{"formula": "AlCu₂RuSi", "sg": "P4mm", "xc": "r2SCAN meta-GGA", "formation energy per atom [eV per atom]": -0.4}
{"formula": "Ru₃NbY₂", "sg": "R-3m", "xc": "r2SCAN meta-GGA", "formation energy per atom [eV per atom]": -0.4}
{"formula": "Ga₂Sr", "sg": "P6/mmm", "xc": "GGA-PBEsol", "formation energy per atom [eV per atom]": -0.5}
{"formula": "CuNi₂Mn", "sg": "P4/mmm", "xc": "r2SCAN meta-GGA", "formation energy per atom [eV per atom]": -0.1}
{"formula": "GaCuBr₄", "sg": "P-42c", "xc": "r2SCAN+rVV10", "formation energy per atom [eV per atom]": -0.8}
{"formula": "IrMg₂BaH₈", "sg": "P-3m1", "xc": "r2SCAN+rVV10", "formation energy per atom [eV per atom]": -0.5}
{"formula": "TiMoAl", "sg": "F-43m", "xc": "r2SCAN meta-GGA", "formation energy per atom [eV per atom]": 0.6}
{"formula": "Cu3Ga2Al3", "sg": "R3m", "xc": "r2SCAN meta-GGA", "formation energy per atom [eV per atom]": -0.2}
{"formula": "Zn₂CdCuO₄", "sg": "Pm", "xc": "GGA-PBEsol", "formation energy per atom [eV per atom]": -1.0}
{"formula": "Sc₂CBr₂", "sg": "P3m1", "xc": "r2SCAN+rVV10", "formation energy per atom [eV per atom]": -1.5}
{"formula": "Ba₃As₂O₈", "sg": "R-3m", "experiment": "formation enthalpy = -3421.7 kJ/mol (298.15 K)", "xc": "r2SCAN meta-GGA", "formation energy per atom [eV per atom]": -2.5}
{"formula": "cubic perovskite TiLaO₃", "xc": "r2SCAN meta-GGA", "formation energy per atom [eV per atom]": -3.5}
{"formula": "La₄Ba₃O₉", "sg": "R3", "xc": "r2SCAN meta-GGA", "formation energy per atom [eV per atom]": -3.3}
{"formula": "Li16Nb2N8O", "sg": "R-3", "xc": "SevenNet-0 (machine-learned potential)", "formation energy per atom [eV per atom]": -0.9}
{"formula": "NbRaO₃", "sg": "Pm-3m", "xc": "r2SCAN meta-GGA", "formation energy per atom [eV per atom]": -3.0}
{"formula": "Mn₂NaF₆", "sg": "P2₁/c", "xc": "r2SCAN meta-GGA", "formation energy per atom [eV per atom]": -2.9}
{"formula": "RbTl₃Te₂O₆", "sg": "P2₁", "xc": "r2SCAN+rVV10", "formation energy per atom [eV per atom]": -1.2}
{"formula": "Sn₂MgLi₅", "sg": "I-42d", "xc": "r2SCAN meta-GGA", "formation energy per atom [eV per atom]": -0.4}
{"formula": "Ca2CeScO5", "sg": "Cmcm", "xc": "r2SCAN+U", "formation energy per atom [eV per atom]": -3.6}
{"formula": "OsBa₂KO₆", "sg": "P2₁/c", "xc": "r2SCAN meta-GGA", "formation energy per atom [eV per atom]": -2.1}
{"formula": "Ag2Mn3O8", "sg": "R3m", "xc": "r2SCAN+U", "formation energy per atom [eV per atom]": -1.3}
{"formula": "Li₄NH", "sg": "I4₁/a", "xc": "r2SCAN meta-GGA", "formation energy per atom [eV per atom]": -0.5}
{"formula": "I", "sg": "Immm", "case": "treated as non-magnetic", "xc": "r2SCAN+D4", "formation energy per atom [eV per atom]": 0.1}
{"formula": "Zr₄C₃N", "sg": "P6₃/mmc", "xc": "r2SCAN meta-GGA", "formation energy per atom [eV per atom]": -1.2}